Formula, Symmetry, Case, Method, Remark, Result
O1 P1 Y1 Zn1, R-3m, "magnesium-for-yttrium substitution, in the growth that favours it most", r2SCAN with HSE06 band edges, -, formation energy ΔE_f with the Fermi level at the center of the bandgap 0.73 eV
Ca1 Sb2, P2₁/m, -, r2SCAN+rVV10, -, Re ε_r at 633 nm wavelength 3.2; imaginary permittivity ε″ at 633 nm 28
C6 Fe1 Mn2 N6, P-31m, -, DFT (r2SCAN), -, basal-plane hole effective mass 4.7 m_e; hole effective mass along the c axis 1.9 m_e
Y2Mo4O15, P-1, no spin, r2SCAN+U, -, volumetric mass density 4.27 g/cm^3
Li2TlSbCl6, R-3, -, r2SCAN+rVV10, -, calculated SOC-corrected minimum direct gap 2.75 eV
η-carbide Nb₄Ni₂C, -, -, DFT (r2SCAN), -, CIE 1976 lightness 79; redness (a*) -1; CIELAB b* 1; CIELAB chroma C* 2
ordered Mg₀.₂Cd₀.₈O, I-4, "-2.25% uniaxial strain along [001], other dimensions held", DFT (LDA), -, calculated minimum direct energy gap 0.199 eV
CuMg2AlSe4, I-42m, -, DFT (r2SCAN), -, V/N 23.9 Å^3/atom
ZrV6Sn6, P6/mmm, -, DFT (r2SCAN), "metallic, and in good metals electrons carry most of the heat", Pugh ratio (K/G) 1.28; longitudinal speed of sound 5.41 km s⁻¹; transverse wave speed c_T 3.34 km s⁻¹; average elastic wave velocity v_m 3.69 km s⁻¹; Debye characteristic temperature 417 K; minimum lattice thermal conductivity 0.97 W m⁻¹ K⁻¹
ordered Hf₀.₅Zr₀.₅O₂, Pc, "hydrogen–strontium complex (Hᵢ–Sr_{Hf}), an ordered alloy", hybrid DFT (HSE06), the host may rearrange around Sr_Hf–H_i(+1), E_b (energy released on pairing) for Sr_{Hf}⁰ + Hᵢ¹⁺ → (Sr_{Hf}–Hᵢ)¹⁺ 0.30 eV
B1 Ni1 Rh2 Y1, P4/mmm, -, DFT (PBEsol), -, wavenumber of the lowest-lying optical phonon at the Brillouin zone centre (negative if imaginary) 98.26 cm⁻¹
Au2 Cu2 Ge1, C2/m, -, DFT (r2SCAN), -, nearest-neighbour Cu–Ge distance 2.52 Å; nearest-neighbour Au–Ge distance 2.68 Å